Calculated properties

cubic yttrium sesquioxide (Ia-3, No. 206), Al incorporated on the Y sublattice complexed with Hf incorporated on the Y sublattice | r²SCAN | binding energy (positive if they attract) (Al_Y(+1) + Hf_Y(+1) → Al_Y–Hf_Y(+2)): -0.02 eV | binding energy (positive if they attract) (Al_Y(0) + Hf_Y(+1) → Al_Y–Hf_Y(+1)): 0.17 eV | binding energy (positive if they attract) (Al_Y(0) + Hf_Y(0) → Al_Y–Hf_Y(0)): 0.31 eV | binding energy (positive if they attract) (Al_Y(-1) + Hf_Y(0) → Al_Y–Hf_Y(-1)): 0.08 eV